Computed values

Q: What does r²SCAN+rVV10 give for the 121Sb Mössbauer spectrum of SrCaAg2Sb2 [P-3m1]?
A: The isomeric shift of Sb referred to InSb is 1.73 mm/s, the Sb quadrupole interaction eQV_zz is 5.34 mm/s, the electric field gradient V$_{zz}$ at Sb is -12.2 ×10²¹ V/m² and the EFG asymmetry (Sb) is 0.00.

Q: What does r²SCAN+rVV10 give for the Mössbauer signal from 121Sb nuclei in monoclinic K$_2$NpSbSe$_4$ [P2/m]?
A: The isomeric shift of Sb referred to InSb is -8.27 mm/s, the Sb quadrupole interaction eQV_zz is 1.38 mm/s, the electric field gradient V$_{zz}$ at Sb is -3.16 ×10²¹ V/m² and the EFG asymmetry (Sb) is 0.79.

Q: What does r²SCAN+rVV10 give for the 121Sb Mössbauer spectrum of TlSbH2F8 [C2/m]?
A: The isomeric shift of Sb referred to InSb is 9.90 mm/s, the Sb quadrupole interaction eQV_zz is 1.26 mm/s, the electric field gradient V$_{zz}$ at Sb is -2.88 ×10²¹ V/m² and the EFG asymmetry (Sb) is 0.28.

Task: estimate the r²SCAN+rVV10 result for the Mössbauer signal from 121Sb nuclei in hexagonal Y$_3$Sc$_2$Sb$_3$ [P6$_3$/mcm].
Answer: isomeric shift of Sb referred to InSb 1.66 mm/s, Sb quadrupole interaction eQV_zz 3.06 mm/s, electric field gradient V$_{zz}$ at Sb -6.97 ×10²¹ V/m² and EFG asymmetry (Sb) 0.93

Task: estimate the r²SCAN+rVV10 result for the Mössbauer signal from 121Sb nuclei in hexagonal Sr$_2$Au$_2$SbAs [P$\bar{6}$m2].
Answer: isomeric shift of Sb referred to InSb 1.64 mm/s, Sb quadrupole interaction eQV_zz 7.66 mm/s, electric field gradient V$_{zz}$ at Sb -17.5 ×10²¹ V/m² and EFG asymmetry (Sb) 0.00

Task: estimate the DFT (r2SCAN) result for the Mössbauer signal from 121Sb nuclei in rhombohedral TmCd$_2$SbO$_6$ [R3].
Answer: isomeric shift of Sb referred to InSb 8.22 mm/s, Sb quadrupole interaction eQV_zz -0.10 mm/s, electric field gradient V$_{zz}$ at Sb 0.23 ×10²¹ V/m² and EFG asymmetry (Sb) 0.00

Task: estimate the DFT (r2SCAN) result for the Mössbauer signal from 121Sb nuclei in MgAgAs-type YbPdSb.
Answer: isomeric shift of Sb referred to InSb 1.44 mm/s and Sb quadrupole interaction eQV_zz 0.00 mm/s

Task: estimate the r²SCAN+rVV10 result for the 121Sb Mössbauer spectrum of La6Bi2SbSe3 [C2/m].
Answer: isomeric shift of Sb referred to InSb 1.20 mm/s, Sb quadrupole interaction eQV_zz -0.80 mm/s, electric field gradient V$_{zz}$ at Sb 1.83 ×10²¹ V/m² and EFG asymmetry (Sb) 0.15

Q: What does DFT (r2SCAN) give for the 121Sb Mössbauer spectrum of Ag4Sb [I4/m]?
A: The isomeric shift of Sb referred to InSb is -1.72 mm/s, the Sb quadrupole interaction eQV_zz is 1.57 mm/s, the electric field gradient V$_{zz}$ at Sb is -3.59 ×10²¹ V/m² and the EFG asymmetry (Sb) is 0.00.

Q: What does r²SCAN+rVV10 give for the Mössbauer signal from 121Sb nuclei in monoclinic Ba$_2$ZnBiSb [P2$_1$/m]?
A: The isomeric shift of Sb referred to InSb is 0.95 mm/s, the Sb quadrupole interaction eQV_zz is -9.41 mm/s, the electric field gradient V$_{zz}$ at Sb is 21.5 ×10²¹ V/m² and the EFG asymmetry (Sb) is 0.42.

Q: What does DFT (r2SCAN) give for the Mössbauer signal from 121Sb nuclei in trigonal Fr$_2$Al$_2$Sb$_2$O$_7$ [P$\bar{3}$m1]?
A: The isomeric shift of Sb referred to InSb is -1.18 mm/s, the Sb quadrupole interaction eQV_zz is 14.14 mm/s, the electric field gradient V$_{zz}$ at Sb is -32.2 ×10²¹ V/m² and the EFG asymmetry (Sb) is 0.00.

Task: estimate the r²SCAN+rVV10 result for the 121Sb Mössbauer spectrum of Sr4SbAsBr2 [P2/m].
Answer: isomeric shift of Sb referred to InSb 1.56 mm/s, Sb quadrupole interaction eQV_zz -2.83 mm/s, electric field gradient V$_{zz}$ at Sb 6.45 ×10²¹ V/m² and EFG asymmetry (Sb) 0.45

Task: estimate the DFT (r2SCAN) result for the Mössbauer signal from 121Sb nuclei in monoclinic SrAlSbO$_5$ [C2/c].
Answer: isomeric shift of Sb referred to InSb 8.98 mm/s, Sb quadrupole interaction eQV_zz -1.47 mm/s, electric field gradient V$_{zz}$ at Sb 3.35 ×10²¹ V/m² and EFG asymmetry (Sb) 0.49

Task: estimate the DFT (r2SCAN) result for the Mössbauer signal from 121Sb nuclei in monoclinic Sc$_4$SiSb [P2$_1$/m].
Answer: isomeric shift of Sb referred to InSb 1.74 mm/s, Sb quadrupole interaction eQV_zz -6.59 mm/s, electric field gradient V$_{zz}$ at Sb 15.0 ×10²¹ V/m² and EFG asymmetry (Sb) 0.33

Task: estimate the r²SCAN+rVV10 result for the 121Sb Mössbauer spectrum of Cs5SbSe4Br2 [Amm2].
Answer: isomeric shift of Sb referred to InSb 1.85 mm/s, Sb quadrupole interaction eQV_zz -1.00 mm/s, electric field gradient V$_{zz}$ at Sb 2.29 ×10²¹ V/m² and EFG asymmetry (Sb) 0.32

Q: What does DFT (r2SCAN) give for the Mössbauer signal from 121Sb nuclei in tetragonal VPd$_9$Sb$_2$ [P4/mmm]?
A: The isomeric shift of Sb referred to InSb is 0.60 mm/s, the Sb quadrupole interaction eQV_zz is -0.64 mm/s, the electric field gradient V$_{zz}$ at Sb is 1.47 ×10²¹ V/m² and the EFG asymmetry (Sb) is 0.00.